Calculated properties

monoclinic Mn₂PI (space group Cm, No. 8); DFT (PBE) (remark: doubtful); β of the conventional cell: 93.02 °